First-principles data

tetragonal CdSiAs2(110) grown on cubic Ge(110) by r2SCAN+rVV10 with dielectric-dependent hybrid r2SCAN band edges (remark: not checked against measurements) → valence band lineup (CdSiAs2 measured from Ge) -0.81 eV, conduction band lineup (CdSiAs2 measured from Ge) 0.12 eV
CaCu3Ga2Nb2O12 [Pn-3] by r2SCAN+U → energy above the ground-state hull 39 meV atom⁻¹, crystallographic density Dx 5.98 g/cm³